Calculated properties

* Ce<sub>2</sub>PuO<sub>6</sub> (cerium plutonium oxide) in P-3m1, No. 164: r2SCAN basal-plane hole effective mass 12 m₀, c-axis hole effective mass 6.3 m₀
* Rb<sub>4</sub>NaCe<sub>3</sub>Se<sub>8</sub> (rubidium sodium cerium selenide) in R-3m, No. 166: r2SCAN+rVV10 4p orbital population per Rb atom (occupied states) 6.0, rubidium 4p band centre (filled states only, Fermi level at zero) -11.04 eV, 5d orbital population per Ce atom (occupied states) 2.0, 4f orbital population per Ce atom (occupied states) 1.0, cerium 4f band centre (filled states only, Fermi level at zero) -0.97 eV, 4p orbital population per Se atom (occupied states) 4.8
* ordered Mg<sub>0.5</sub>Cd<sub>0.5</sub>Te in Pmn2<sub>1</sub>, No. 31, Mg-site Li, under the most favorable growth conditions for the defect: r2SCAN+rVV10 with HSE06 band edges (remark: further charges may be stable) defect formation energy E^f for a mid-gap Fermi level 0.14 eV
* AgIn<sub>3</sub>As<sub>2</sub>Te<sub>2</sub> in P-4m2, No. 115, applied [001]–[100] shear of +0.75%: PBEsol strain energy 0.125 meV/atom, τ 0.184 GPa